Within r2SCAN, Hf3CP (space group Cmcm) is found to have a permittivity at 633 nm (ε1) of 1.4 and a permittivity at 633 nm (ε2) of 19.